MgHg2Br6 [C2/m] by r2SCAN+rVV10 => avg. Bader vol. (Mg) 6.1 Å³, avg. Bader vol. (Hg) 22.3 Å³, avg. Bader vol. (Br) 36.4 Å³
Rb2Ac2USe6 [C2/m] by r2SCAN+rVV10 => avg. Bader vol. (Rb) 30.2 Å³, avg. Bader vol. (Ac) 26.2 Å³, avg. Bader vol. (U) 21.3 Å³, avg. Bader vol. (Se) 42.3 Å³
OsOF4 (osmium oxytetrafluoride) [P212121] by r2SCAN+rVV10 => avg. Bader vol. (Os) 10.3 Å³, avg. Bader vol. (O) 14.4 Å³, avg. Bader vol. (F) 13.7 Å³
TmNi4P2 [P42/mnm] by r2SCAN meta-GGA => avg. Bader vol. (Tm) 13.2 Å³, avg. Bader vol. (Ni) 11.0 Å³, avg. Bader vol. (P) 15.0 Å³
AcRu2B2 [Fddd] by r2SCAN meta-GGA => avg. Bader vol. (Ac) 22.8 Å³, avg. Bader vol. (Ru) 17.7 Å³, avg. Bader vol. (B) 10.2 Å³
MgRu6Ga5 [Immm] by r2SCAN meta-GGA => avg. Bader vol. (Mg) 4.8 Å³, avg. Bader vol. (Ru) 17.2 Å³, avg. Bader vol. (Ga) 11.4 Å³
Pt2Cu5Al [Pbam] by r2SCAN meta-GGA => avg. Bader vol. (Pt) 19.9 Å³, avg. Bader vol. (Cu) 11.3 Å³, avg. Bader vol. (Al) 5.5 Å³
CaAg2ZnGa [Imm2] by r2SCAN meta-GGA => avg. Bader vol. (Ca) 14.9 Å³, avg. Bader vol. (Ag) 23.7 Å³, avg. Bader vol. (Zn) 19.1 Å³, avg. Bader vol. (Ga) 20.5 Å³
La6As2P3Te [C2/m] by r2SCAN+rVV10 => avg. Bader vol. (La) 22.9 Å³, avg. Bader vol. (As) 36.0 Å³, avg. Bader vol. (P) 33.5 Å³, avg. Bader vol. (Te) 39.9 Å³
CaFe2Cl8 [C2/c] by r2SCAN+U+rVV10 => avg. Bader vol. (Ca) 13.4 Å³, avg. Bader vol. (Fe) 11.2 Å³, avg. Bader vol. (Cl) 33.0 Å³
V2Ni6Ir [C2/m] by r2SCAN meta-GGA => avg. Bader vol. (V) 9.0 Å³, avg. Bader vol. (Ni) 11.2 Å³, avg. Bader vol. (Ir) 16.8 Å³
Bi2O(SO4)2 [P-1] by r2SCAN meta-GGA => avg. Bader vol. (Bi) 18.5 Å³, avg. Bader vol. (S) 3.5 Å³, avg. Bader vol. (O) 14.9 Å³
Sc4Ni2RhZn [R-3m] by r2SCAN meta-GGA => avg. Bader vol. (Sc) 11.0 Å³, avg. Bader vol. (Ni) 21.1 Å³, avg. Bader vol. (Rh) 25.1 Å³, avg. Bader vol. (Zn) 21.4 Å³
Sc4CuAg [F-43m] by r2SCAN meta-GGA => avg. Bader vol. (Sc) 14.5 Å³, avg. Bader vol. (Cu) 29.3 Å³, avg. Bader vol. (Ag) 30.2 Å³
Fe2Ni5Rh5 [C2/m] by r2SCAN meta-GGA => avg. Bader vol. (Fe) 10.2 Å³, avg. Bader vol. (Ni) 10.9 Å³, avg. Bader vol. (Rh) 14.8 Å³
CsBa2SnS4Cl [P21/c] by r2SCAN+rVV10 => avg. Bader vol. (Cs) 37.5 Å³, avg. Bader vol. (Ba) 26.9 Å³, avg. Bader vol. (Sn) 17.1 Å³, avg. Bader vol. (S) 33.3 Å³, avg. Bader vol. (Cl) 34.4 Å³
SiP2O7 [P-1] by r2SCAN meta-GGA => avg. Bader vol. (Si) 2.5 Å³, avg. Bader vol. (P) 2.7 Å³, avg. Bader vol. (O) 14.1 Å³
cubic double perovskite Sr2MnWO6 by r2SCAN+U => avg. Bader vol. (Sr) 16.7 Å³, avg. Bader vol. (Mn) 8.9 Å³, avg. Bader vol. (W) 8.2 Å³, avg. Bader vol. (O) 13.4 Å³
ZnTe [P6422] by r2SCAN+rVV10 => avg. Bader vol. (Zn) 16.1 Å³, avg. Bader vol. (Te) 34.9 Å³
CuIn [P6/mmm] by r2SCAN meta-GGA => avg. Bader vol. (Cu) 14.4 Å³, avg. Bader vol. (In) 22.3 Å³
KLi3PbO4 [P-1] by r2SCAN meta-GGA => avg. Bader vol. (K) 17.9 Å³, avg. Bader vol. (Li) 3.0 Å³, avg. Bader vol. (Pb) 16.3 Å³, avg. Bader vol. (O) 16.8 Å³
K3Y3PaS8 [R-3m] by r2SCAN+rVV10 => avg. Bader vol. (K) 21.4 Å³, avg. Bader vol. (Y) 14.6 Å³, avg. Bader vol. (Pa) 20.0 Å³, avg. Bader vol. (S) 34.4 Å³
ZrRh6Si4 [P-6m2] by r2SCAN meta-GGA => avg. Bader vol. (Zr) 14.0 Å³, avg. Bader vol. (Rh) 16.5 Å³, avg. Bader vol. (Si) 10.4 Å³
ScCo3GeC [P6/mmm] by r2SCAN meta-GGA => avg. Bader vol. (Sc) 10.7 Å³, avg. Bader vol. (Co) 11.7 Å³, avg. Bader vol. (Ge) 15.0 Å³, avg. Bader vol. (C) 8.1 Å³
C8H14F2O5 [P-1] by r2SCAN+rVV10 => avg. Bader vol. (C) 6.4 Å³, avg. Bader vol. (H) 5.5 Å³, avg. Bader vol. (O) 14.6 Å³, avg. Bader vol. (F) 15.5 Å³
ZrPd7 [I4/mmm] by r2SCAN meta-GGA => avg. Bader vol. (Zr) 12.1 Å³, avg. Bader vol. (Pd) 16.0 Å³
Sc6ReO12 [R-3] by r2SCAN meta-GGA => avg. Bader vol. (Sc) 8.5 Å³, avg. Bader vol. (Re) 9.4 Å³, avg. Bader vol. (O) 12.9 Å³
Ca2Au3In4Si2 [Cmmm] by r2SCAN meta-GGA => avg. Bader vol. (Ca) 14.9 Å³, avg. Bader vol. (Au) 28.5 Å³, avg. Bader vol. (In) 21.5 Å³, avg. Bader vol. (Si) 24.4 Å³
Ti2V3Mn [R-3m] by r2SCAN meta-GGA => avg. Bader vol. (Ti) 11.5 Å³, avg. Bader vol. (V) 14.6 Å³, avg. Bader vol. (Mn) 18.2 Å³
Sc5CuIn4 [P4/mmm] by r2SCAN meta-GGA => avg. Bader vol. (Sc) 13.3 Å³, avg. Bader vol. (Cu) 22.7 Å³, avg. Bader vol. (In) 30.9 Å³
LiMnRuO6 [C2] by r2SCAN meta-GGA => avg. Bader vol. (Li) 3.4 Å³, avg. Bader vol. (Mn) 6.5 Å³, avg. Bader vol. (Ru) 9.2 Å³, avg. Bader vol. (O) 14.2 Å³
Mn(PO4)F [P-1] by r2SCAN+U => avg. Bader vol. (Mn) 6.5 Å³, avg. Bader vol. (P) 2.7 Å³, avg. Bader vol. (O) 14.2 Å³, avg. Bader vol. (F) 12.1 Å³